Calculated properties

rock-salt HfN (Fm-3m) / DFT-PBEsol / electron-phonon coupling strength λ 0.715 / electron mean free path λ (300 K) 6.031 nm